Computed values

r²SCAN predicts that Zn3O(SO4)2 (space group P21/m) has a depth of the self-trapped hole's level of 2.06 eV and a hole self-trapping energy of 0.579 eV.